Calculated properties

When amorphous Hf0.52Nb0.23Al0.14La0.11Ox is calculated with r2SCAN+rVV10 (remark: a learned potential made the glass; this method failed its lab check; its conductivities tend to be low), the Allen–Feldman κ at 100 K is 0.379 W/(m K), the Allen–Feldman κ at 150 K is 0.528 W/(m K), the Allen–Feldman κ at 200 K is 0.642 W/(m K), the Allen–Feldman κ at 250 K is 0.727 W/(m K), the Allen–Feldman κ at 400 K is 0.868 W/(m K) and the Allen–Feldman κ at 500 K is 0.913 W/(m K).
When Ba7Cu3H17 (No. 159) is calculated with r²SCAN, the 11 component of the elastic stiffness tensor in Voigt notation is 49.8 GPa, the 12 component of the elastic stiffness tensor in Voigt notation is 19.0 GPa, the 13 component of the elastic stiffness tensor in Voigt notation is 22.3 GPa, the 33 component of the elastic stiffness tensor in Voigt notation is 70.7 GPa, the 44 component of the elastic stiffness tensor in Voigt notation is 15.8 GPa and the 15 component of the elastic stiffness tensor in Voigt notation is -0.4 GPa.
We ran GGA-PBEsol on In2Se5 (No. 87) and found that its effective mass of electrons is 0.18 mₑ.
When Rh2NiCuAl4 (No. 38) is calculated with SevenNet-l3i5 (machine-learned potential), the average volume per atom is 13 Å³/atom.
We ran r2SCAN+rVV10 on Ba4N2ClF (No. 166) and found that its effective mass of electrons is 0.60 mₑ.
We ran MACE-MPA-0 (machine-learned potential) on half-Heusler NbIrGe and found that its polycrystalline P-wave velocity is 4.937 km/s, its speed of sound (shear waves, polycrystal) is 2.326 km/s and its θ_D from elastic constants is 293.9 K.
We ran r²SCAN on NbTa5Mo6 (Immm) (on the lattice of NbW5Mo6) and found that its average nearest-neighbor distance is 2.741 Å and its mean bond length between the Ta site and its 8 nearest neighbours is 2.745 Å.
When N_O in barium titanium oxide (BaTiO3) (No. 20) (8c site (0.25, 0.08, 0.08)) is calculated with HSE (remark: further charges may be stable), the ε(3+/2+) − E_v is 1.07 eV, the E_c − ε(3+/2+) is 2.53 eV, the ε(2+/1-) − E_v is 1.57 eV and the E_c − ε(2+/1-) is 2.03 eV.